DFT results

Valence-band holes in half-Heusler TaRhSn was studied in r2SCAN + spin-orbit coupling (remark: The undoped crystal's own electrons and holes change the coefficient by 10 μV/K or more up to 10¹⁸ per cm³ at 900 K, and the second set's often at heavier doping and lower temperature too. Those values hang on the gap, and on giving electrons and holes the same relaxation time. HSE06 gives these bands a gap of 1.45 eV), where its thermopower at 300 K for a doping level of 1e+18 cm⁻³ equals 639 μV/K, its thermopower at 300 K for a doping level of 1e+19 cm⁻³ equals 444 μV/K, its thermopower at 300 K for a doping level of 1e+20 cm⁻³ equals 267 μV/K and its thermopower at 300 K for a doping level of 1e+21 cm⁻³ equals 142 μV/K.
Within r2SCAN + spin-orbit coupling, n-type carriers in YTaO4 [No. 14] is found to have a thermopower at 300 K for a doping level of 1e+18 cm⁻³ of -535 μV/K, a thermopower at 300 K for a doping level of 1e+19 cm⁻³ of -339 μV/K, a thermopower at 300 K for a doping level of 1e+20 cm⁻³ of -161 μV/K and a thermopower at 300 K for a doping level of 1e+21 cm⁻³ of -30 μV/K.
Within HSE06 + spin-orbit coupling, n-type carriers in InSnSbSe [No. 160] is found to have a thermopower at 300 K for a doping level of 1e+18 cm⁻³ of 27 μV/K, a thermopower at 300 K for a doping level of 1e+19 cm⁻³ of 22 μV/K and a thermopower at 300 K for a doping level of 1e+20 cm⁻³ of -20 μV/K.
Valence-band holes in α-cristobalite GaPO4 was studied in HSE06 + spin-orbit coupling (remark: The holes are so heavy that they may hop rather than move in bands, which the calculation assumes), where its thermopower at 300 K for a doping level of 1e+18 cm⁻³ equals 775 μV/K, its thermopower at 300 K for a doping level of 1e+19 cm⁻³ equals 577 μV/K, its thermopower at 300 K for a doping level of 1e+20 cm⁻³ equals 380 μV/K and its thermopower at 300 K for a doping level of 1e+21 cm⁻³ equals 193 μV/K.
Within HSE06 + spin-orbit coupling, valence-band holes in K2SiP2 [No. 72] is found to have a thermopower at 300 K for a doping level of 1e+18 cm⁻³ of 571 μV/K, a thermopower at 300 K for a doping level of 1e+19 cm⁻³ of 374 μV/K, a thermopower at 300 K for a doping level of 1e+20 cm⁻³ of 192 μV/K and a thermopower at 300 K for a doping level of 1e+21 cm⁻³ of 60 μV/K.
Electrons in BeGeSb2 [I-42d] was studied in HSE06 + spin-orbit coupling, where its thermopower at 300 K for a doping level of 1e+18 cm⁻³ equals -394 μV/K, its thermopower at 300 K for a doping level of 1e+19 cm⁻³ equals -206 μV/K, its thermopower at 300 K for a doping level of 1e+20 cm⁻³ equals -71 μV/K and its thermopower at 300 K for a doping level of 1e+21 cm⁻³ equals -35 μV/K.
Within HSE06 + spin-orbit coupling, holes in Ba3(BO3)(PO4) [P63mc] is found to have a thermopower at 300 K for a doping level of 1e+18 cm⁻³ of 628 μV/K, a thermopower at 300 K for a doping level of 1e+19 cm⁻³ of 430 μV/K, a thermopower at 300 K for a doping level of 1e+20 cm⁻³ of 232 μV/K and a thermopower at 300 K for a doping level of 1e+21 cm⁻³ of 56 μV/K.
Valence-band holes in β-NaHSO4 was studied in HSE06 + spin-orbit coupling (remark: The holes are so heavy that they may hop rather than move in bands, which the calculation assumes), where its thermopower at 300 K for a doping level of 1e+18 cm⁻³ equals 804 μV/K, its thermopower at 300 K for a doping level of 1e+19 cm⁻³ equals 606 μV/K, its thermopower at 300 K for a doping level of 1e+20 cm⁻³ equals 407 μV/K and its thermopower at 300 K for a doping level of 1e+21 cm⁻³ equals 204 μV/K.
Valence-band holes in BaAu2Te2 [No. 141] was studied in HSE06 + spin-orbit coupling, where its thermopower at 300 K for a doping level of 1e+18 cm⁻³ equals 488 μV/K, its thermopower at 300 K for a doping level of 1e+19 cm⁻³ equals 293 μV/K, its thermopower at 300 K for a doping level of 1e+20 cm⁻³ equals 126 μV/K and its thermopower at 300 K for a doping level of 1e+21 cm⁻³ equals 33 μV/K.
N-type carriers in Y2TiMoO8 [No. 82] was studied in HSE06 + spin-orbit coupling, where its thermopower at 300 K for a doping level of 1e+18 cm⁻³ equals -689 μV/K, its thermopower at 300 K for a doping level of 1e+19 cm⁻³ equals -490 μV/K, its thermopower at 300 K for a doping level of 1e+20 cm⁻³ equals -293 μV/K and its thermopower at 300 K for a doping level of 1e+21 cm⁻³ equals -109 μV/K.
Within HSE06 + spin-orbit coupling, electrons in SrCa5Se6 [C2/m] is found to have a thermopower at 300 K for a doping level of 1e+18 cm⁻³ of -489 μV/K, a thermopower at 300 K for a doping level of 1e+19 cm⁻³ of -294 μV/K, a thermopower at 300 K for a doping level of 1e+20 cm⁻³ of -120 μV/K and a thermopower at 300 K for a doping level of 1e+21 cm⁻³ of -28 μV/K.
Within HSE06 + spin-orbit coupling, valence-band holes in RbLuSe2 [No. 166] is found to have a thermopower at 300 K for a doping level of 1e+18 cm⁻³ of 432 μV/K, a thermopower at 300 K for a doping level of 1e+19 cm⁻³ of 241 μV/K, a thermopower at 300 K for a doping level of 1e+20 cm⁻³ of 94 μV/K and a thermopower at 300 K for a doping level of 1e+21 cm⁻³ of 31 μV/K.
Valence-band holes in NdCuOTe [No. 129] was studied in r2SCAN + spin-orbit coupling, where its thermopower at 300 K for a doping level of 1e+18 cm⁻³ equals 446 μV/K, its thermopower at 300 K for a doping level of 1e+19 cm⁻³ equals 255 μV/K, its thermopower at 300 K for a doping level of 1e+20 cm⁻³ equals 110 μV/K and its thermopower at 300 K for a doping level of 1e+21 cm⁻³ equals 43 μV/K.
Valence-band holes in Na3RuH7 [No. 136] was studied in HSE06 + spin-orbit coupling (remark: The holes are so heavy that they may hop rather than move in bands, which the calculation assumes), where its thermopower at 300 K for a doping level of 1e+18 cm⁻³ equals 871 μV/K, its thermopower at 300 K for a doping level of 1e+19 cm⁻³ equals 673 μV/K, its thermopower at 300 K for a doping level of 1e+20 cm⁻³ equals 474 μV/K and its thermopower at 300 K for a doping level of 1e+21 cm⁻³ equals 274 μV/K.
Within r2SCAN + spin-orbit coupling, valence-band holes in Zn3Sb2 [No. 12] (remark: The undoped crystal's own electrons and holes change the coefficient by 10 μV/K or more up to 10²⁰ per cm³ at 300 K, up to 10²⁰ at 600 K and up to 10²⁰ at 900 K, and the second set's often at heavier doping and lower temperature too. Those values, of which some even have their sign reversed, hang on the overlap, and on giving electrons and holes the same relaxation time. r2SCAN can close a real gap. HSE06 gives these bands no gap) is found to have a thermopower at 300 K for a doping level of 1e+18 cm⁻³ of -27 μV/K, a thermopower at 300 K for a doping level of 1e+19 cm⁻³ of -16 μV/K, a thermopower at 300 K for a doping level of 1e+20 cm⁻³ of 29 μV/K and a thermopower at 300 K for a doping level of 1e+21 cm⁻³ of 25 μV/K.
N-type carriers in MgIn2Se2S2 [No. 166] was studied in r2SCAN + spin-orbit coupling, where its thermopower at 300 K for a doping level of 1e+18 cm⁻³ equals -272 μV/K, its thermopower at 300 K for a doping level of 1e+19 cm⁻³ equals -106 μV/K and its thermopower at 300 K for a doping level of 1e+20 cm⁻³ equals -29 μV/K.
Within r2SCAN + spin-orbit coupling, n-type carriers in Ca3ZnON2 [No. 123] (remark: The undoped crystal's own electrons and holes change the coefficient by 10 μV/K or more up to 10¹⁹ per cm³ at 900 K, and the second set's often at heavier doping and lower temperature too. Those values hang on the gap, and on giving electrons and holes the same relaxation time. r2SCAN usually makes a gap too narrow. HSE06 gives these bands a gap of 1.47 eV) is found to have a thermopower at 300 K for a doping level of 1e+18 cm⁻³ of -591 μV/K, a thermopower at 300 K for a doping level of 1e+19 cm⁻³ of -394 μV/K, a thermopower at 300 K for a doping level of 1e+20 cm⁻³ of -206 μV/K and a thermopower at 300 K for a doping level of 1e+21 cm⁻³ of -59 μV/K.
N-type carriers in tetragonal BaSnF4 was studied in HSE06 + spin-orbit coupling, where its thermopower at 300 K for a doping level of 1e+18 cm⁻³ equals -564 μV/K, its thermopower at 300 K for a doping level of 1e+19 cm⁻³ equals -366 μV/K, its thermopower at 300 K for a doping level of 1e+20 cm⁻³ equals -170 μV/K and its thermopower at 300 K for a doping level of 1e+21 cm⁻³ equals -28 μV/K.
Valence-band holes in ScAgSn [No. 189] was studied in HSE06 + spin-orbit coupling, where its thermopower at 300 K for a doping level of 1e+18 cm⁻³ equals -17 μV/K, its thermopower at 300 K for a doping level of 1e+19 cm⁻³ equals -17 μV/K, its thermopower at 300 K for a doping level of 1e+20 cm⁻³ equals -17 μV/K and its thermopower at 300 K for a doping level of 1e+21 cm⁻³ equals 27 μV/K.
Within HSE06 + spin-orbit coupling, n-type carriers in Na2H4Te2O7 [No. 2] is found to have a thermopower at 300 K for a doping level of 1e+18 cm⁻³ of -662 μV/K, a thermopower at 300 K for a doping level of 1e+19 cm⁻³ of -464 μV/K, a thermopower at 300 K for a doping level of 1e+20 cm⁻³ of -269 μV/K and a thermopower at 300 K for a doping level of 1e+21 cm⁻³ of -99 μV/K.
N-type carriers in elpasolite Rb2KInF6 was studied in HSE06 + spin-orbit coupling, where its thermopower at 300 K for a doping level of 1e+18 cm⁻³ equals -415 μV/K, its thermopower at 300 K for a doping level of 1e+19 cm⁻³ equals -223 μV/K and its thermopower at 300 K for a doping level of 1e+20 cm⁻³ equals -73 μV/K.
Within HSE06 + spin-orbit coupling, valence-band holes in RbZnBP2O8 [No. 2] (remark: The holes are so heavy that they may hop rather than move in bands, which the calculation assumes) is found to have a thermopower at 300 K for a doping level of 1e+18 cm⁻³ of 783 μV/K, a thermopower at 300 K for a doping level of 1e+19 cm⁻³ of 585 μV/K, a thermopower at 300 K for a doping level of 1e+20 cm⁻³ of 386 μV/K and a thermopower at 300 K for a doping level of 1e+21 cm⁻³ of 190 μV/K.
N-type carriers in Ba2LuBiO6 [No. 148] was studied in r2SCAN + spin-orbit coupling, where its thermopower at 300 K for a doping level of 1e+18 cm⁻³ equals -366 μV/K, its thermopower at 300 K for a doping level of 1e+19 cm⁻³ equals -180 μV/K, its thermopower at 300 K for a doping level of 1e+20 cm⁻³ equals -63 μV/K and its thermopower at 300 K for a doping level of 1e+21 cm⁻³ equals -37 μV/K.
N-type carriers in Ag3TaTe2Se2 [No. 35] was studied in r2SCAN + spin-orbit coupling, where its thermopower at 300 K for a doping level of 1e+18 cm⁻³ equals -583 μV/K, its thermopower at 300 K for a doping level of 1e+19 cm⁻³ equals -388 μV/K, its thermopower at 300 K for a doping level of 1e+20 cm⁻³ equals -212 μV/K and its thermopower at 300 K for a doping level of 1e+21 cm⁻³ equals -67 μV/K.
Within HSE06 + spin-orbit coupling, valence-band holes in ordered PtSe0.25S0.75 [No. 115] is found to have a thermopower at 300 K for a doping level of 1e+18 cm⁻³ of 473 μV/K, a thermopower at 300 K for a doping level of 1e+19 cm⁻³ of 282 μV/K, a thermopower at 300 K for a doping level of 1e+20 cm⁻³ of 144 μV/K and a thermopower at 300 K for a doping level of 1e+21 cm⁻³ of 93 μV/K.
Within HSE06 + spin-orbit coupling, n-type carriers in HfZr2Ni3PdAs4 [No. 6] is found to have a thermopower at 300 K for a doping level of 1e+18 cm⁻³ of 6 μV/K, a thermopower at 300 K for a doping level of 1e+19 cm⁻³ of 5 μV/K, a thermopower at 300 K for a doping level of 1e+20 cm⁻³ of 2 μV/K and a thermopower at 300 K for a doping level of 1e+21 cm⁻³ of -17 μV/K.
Within HSE06 + spin-orbit coupling, electrons in Sr2TiO3F2 [P4/nmm] is found to have a thermopower at 300 K for a doping level of 1e+18 cm⁻³ of -549 μV/K, a thermopower at 300 K for a doping level of 1e+19 cm⁻³ of -351 μV/K, a thermopower at 300 K for a doping level of 1e+20 cm⁻³ of -154 μV/K and a thermopower at 300 K for a doping level of 1e+21 cm⁻³ of -22 μV/K.
Within r2SCAN + spin-orbit coupling, electrons in TlScS2 [P63/mmc] (remark: The undoped crystal's own electrons and holes change the coefficient by 10 μV/K or more up to 10¹⁸ per cm³ at 900 K, and the second set's often at heavier doping and lower temperature too. Those values hang on the gap, and on giving electrons and holes the same relaxation time. r2SCAN usually makes a gap too narrow. HSE06 gives these bands a gap of 1.27 eV) is found to have a thermopower at 300 K for a doping level of 1e+18 cm⁻³ of -602 μV/K, a thermopower at 300 K for a doping level of 1e+19 cm⁻³ of -408 μV/K, a thermopower at 300 K for a doping level of 1e+20 cm⁻³ of -238 μV/K and a thermopower at 300 K for a doping level of 1e+21 cm⁻³ of -109 μV/K.
Electrons in LiAsSe2 [Cc] was studied in HSE06 + spin-orbit coupling, where its thermopower at 300 K for a doping level of 1e+18 cm⁻³ equals -501 μV/K, its thermopower at 300 K for a doping level of 1e+19 cm⁻³ equals -306 μV/K, its thermopower at 300 K for a doping level of 1e+20 cm⁻³ equals -129 μV/K and its thermopower at 300 K for a doping level of 1e+21 cm⁻³ equals -29 μV/K.
Valence-band holes in MgSb4Se7 [No. 12] was studied in r2SCAN + spin-orbit coupling (remark: The undoped crystal's own electrons and holes change the coefficient by 10 μV/K or more up to 10¹⁸ per cm³ at 600 K and up to 10¹⁹ at 900 K, and the second set's often at heavier doping and lower temperature too. Those values, of which some even have their sign reversed, hang on the gap, and on giving electrons and holes the same relaxation time. r2SCAN usually makes a gap too narrow. HSE06 gives these bands a gap of 0.57 eV), where its thermopower at 300 K for a doping level of 1e+18 cm⁻³ equals 507 μV/K, its thermopower at 300 K for a doping level of 1e+19 cm⁻³ equals 330 μV/K, its thermopower at 300 K for a doping level of 1e+20 cm⁻³ equals 195 μV/K and its thermopower at 300 K for a doping level of 1e+21 cm⁻³ equals 66 μV/K.
Electrons in ZnBeTe2 [I-42d] was studied in r2SCAN + spin-orbit coupling, where its thermopower at 300 K for a doping level of 1e+18 cm⁻³ equals -456 μV/K, its thermopower at 300 K for a doping level of 1e+19 cm⁻³ equals -262 μV/K, its thermopower at 300 K for a doping level of 1e+20 cm⁻³ equals -106 μV/K and its thermopower at 300 K for a doping level of 1e+21 cm⁻³ equals -57 μV/K.
N-type carriers in zinc-blende InSb was studied in r2SCAN + spin-orbit coupling (remark: The undoped crystal's own electrons and holes change the coefficient by 10 μV/K or more up to 10¹⁸ per cm³ at 600 K and up to 10¹⁹ at 900 K, and the second set's often at heavier doping and lower temperature too. Those values hang on the gap, and on giving electrons and holes the same relaxation time. r2SCAN can close a real gap. HSE06 gives these bands a gap of 0.12 eV), where its thermopower at 300 K for a doping level of 1e+18 cm⁻³ equals -68 μV/K and its thermopower at 300 K for a doping level of 1e+19 cm⁻³ equals -33 μV/K.